Simulation summary

| Formula | Space group | System | Method | Remark | Result |
|---|---|---|---|---|---|
| AuInTe2 | I-42m, tetragonal | n-type carriers | HSE06 + SOC | - | Seebeck coefficient α for a doping density of 1e+18/cm³ at 600 K -463 uV/K; Seebeck coefficient α for a doping density of 1e+19/cm³ at 600 K -276 uV/K; Seebeck coefficient α for a doping density of 1e+20/cm³ at 600 K -146 uV/K; Seebeck coefficient α for a doping density of 1e+21/cm³ at 600 K -51 uV/K |
| tetragonal Cu2CdGeSe4 | - | mobile holes (h⁺) | r2SCAN + SOC | The undoped crystal's own electrons and holes change the coefficient by 10 μV/K or more up to 10¹⁹ per cm³ at 300 K, up to 10¹⁹ at 600 K and up to 10²⁰ at 900 K, and the second set's often at heavier doping and lower temperature too. Those values, of which some even have their sign reversed, hang on the gap, and on giving electrons and holes the same relaxation time. r2SCAN usually makes a gap too narrow. HSE06 gives these bands a gap of 0.82 eV | Seebeck coefficient α for a doping density of 1e+18/cm³ at 600 K -76 uV/K; Seebeck coefficient α for a doping density of 1e+19/cm³ at 600 K 150 uV/K; Seebeck coefficient α for a doping density of 1e+20/cm³ at 600 K 263 uV/K; Seebeck coefficient α for a doping density of 1e+21/cm³ at 600 K 117 uV/K |
| SrHgO2 | R-3m, rhombohedral | n-type carriers | r2SCAN + SOC | - | Seebeck coefficient α for a doping density of 1e+18/cm³ at 600 K -578 uV/K; Seebeck coefficient α for a doping density of 1e+19/cm³ at 600 K -383 uV/K; Seebeck coefficient α for a doping density of 1e+20/cm³ at 600 K -215 uV/K; Seebeck coefficient α for a doping density of 1e+21/cm³ at 600 K -122 uV/K |
| NaAu(SO4)2 | P21/c | electrons | r2SCAN + SOC | The electrons are so heavy that they may hop rather than move in bands, which the calculation assumes | Seebeck coefficient α for a doping density of 1e+18/cm³ at 600 K -822 uV/K; Seebeck coefficient α for a doping density of 1e+19/cm³ at 600 K -623 uV/K; Seebeck coefficient α for a doping density of 1e+20/cm³ at 600 K -424 uV/K; Seebeck coefficient α for a doping density of 1e+21/cm³ at 600 K -220 uV/K |
| CsBrO3 | R3m, rhombohedral | mobile holes (h⁺) | r2SCAN + SOC | - | Seebeck coefficient α for a doping density of 1e+18/cm³ at 600 K 752 uV/K; Seebeck coefficient α for a doping density of 1e+19/cm³ at 600 K 554 uV/K; Seebeck coefficient α for a doping density of 1e+20/cm³ at 600 K 358 uV/K; Seebeck coefficient α for a doping density of 1e+21/cm³ at 600 K 184 uV/K |
| PbSbF7 | P-1, triclinic | n-type carriers | r2SCAN + SOC | - | Seebeck coefficient α for a doping density of 1e+18/cm³ at 600 K -625 uV/K; Seebeck coefficient α for a doping density of 1e+19/cm³ at 600 K -428 uV/K; Seebeck coefficient α for a doping density of 1e+20/cm³ at 600 K -236 uV/K; Seebeck coefficient α for a doping density of 1e+21/cm³ at 600 K -71 uV/K |
| Ba2SrWO6 | C2/m, monoclinic | n-type carriers | HSE06 + SOC | - | Seebeck coefficient α for a doping density of 1e+18/cm³ at 600 K -654 uV/K; Seebeck coefficient α for a doping density of 1e+19/cm³ at 600 K -457 uV/K; Seebeck coefficient α for a doping density of 1e+20/cm³ at 600 K -269 uV/K; Seebeck coefficient α for a doping density of 1e+21/cm³ at 600 K -113 uV/K |
| rocksalt YAs | Fm-3m, cubic | mobile holes (h⁺) | HSE06 + SOC | - | Seebeck coefficient α for a doping density of 1e+18/cm³ at 600 K -21 uV/K; Seebeck coefficient α for a doping density of 1e+19/cm³ at 600 K -21 uV/K; Seebeck coefficient α for a doping density of 1e+20/cm³ at 600 K -15 uV/K; Seebeck coefficient α for a doping density of 1e+21/cm³ at 600 K 33 uV/K |
| CrVO4-type TlPO4 | - | n-type carriers | HSE06 + SOC | - | Seebeck coefficient α for a doping density of 1e+18/cm³ at 600 K -446 uV/K; Seebeck coefficient α for a doping density of 1e+19/cm³ at 600 K -252 uV/K; Seebeck coefficient α for a doping density of 1e+20/cm³ at 600 K -93 uV/K |
| CoSc7Br12 | R-3, rhombohedral | n-type carriers | r2SCAN + SOC | The undoped crystal's own electrons and holes change the coefficient by 10 μV/K or more up to 10²⁰ per cm³ at 300 K, up to 10²¹ at 600 K and up to 10²¹ at 900 K, and the second set's often at heavier doping and lower temperature too. Those values, of which some even have their sign reversed, hang on the gap, and on giving electrons and holes the same relaxation time. r2SCAN usually makes a gap too narrow. HSE06 gives these bands a gap of 0.64 eV; The electrons are so heavy that they may hop rather than move in bands, which the calculation assumes | Seebeck coefficient α for a doping density of 1e+18/cm³ at 600 K 157 uV/K; Seebeck coefficient α for a doping density of 1e+19/cm³ at 600 K 154 uV/K; Seebeck coefficient α for a doping density of 1e+20/cm³ at 600 K 121 uV/K; Seebeck coefficient α for a doping density of 1e+21/cm³ at 600 K -74 uV/K |
| Na(CH4ON2)Cl·H2O | C2, monoclinic | n-type carriers | HSE06 + SOC | - | Seebeck coefficient α for a doping density of 1e+18/cm³ at 600 K -512 uV/K; Seebeck coefficient α for a doping density of 1e+19/cm³ at 600 K -316 uV/K; Seebeck coefficient α for a doping density of 1e+20/cm³ at 600 K -138 uV/K |
| black P | Cmce | holes | HSE06 + SOC | - | Seebeck coefficient α for a doping density of 1e+18/cm³ at 600 K 353 uV/K; Seebeck coefficient α for a doping density of 1e+19/cm³ at 600 K 244 uV/K; Seebeck coefficient α for a doping density of 1e+20/cm³ at 600 K 90 uV/K |